DFT results

| Formula | Space group | Theory | Remark | Net magnetic moment [μB/atom] |
|---|---|---|---|---|
| orthorhombic CoZr₆N₄ | Cmcm | r²SCAN | - | 0.0 |
| NaPuCl5 | C2/c | r²SCAN+U | - | 0.6 |
| monoclinic Mn₃OF₅ | C2/m | r²SCAN+U | - | 0.0 |
| BaSnS3 | Pnma | HSE06+D3 | - | 0.0 |
| monoclinic Ba₂MgCoV₂F₁₄ | C2/c | r²SCAN+U | the magnetic order is undecided | 0.0 |
| trigonal PaTi₂O₆ | P3̄1m | r²SCAN | - | 0.0 |
| cubic Ra₂GdTaO₆ | Fm3̄m | r²SCAN | - | 0.7 |
| trigonal LiAgRhF₆ | P3̄1c | r²SCAN | - | 0.1 |
| cubic VMg₃Se₄ | P4̄3m | mBEEF | - | 0.4 |
| trigonal BaMoV₂O₈ | P3̄m1 | HSE | - | 0.2 |
| monoclinic NbP₂ | C2/m | r²SCAN | - | 0.0 |
| cubic MgNiRhIn | F4̄3m | r²SCAN | - | 0.1 |